Rb2Ce2TiS6 (C2/m) by r²SCAN+rVV10 → calculated band gap 0.00 eV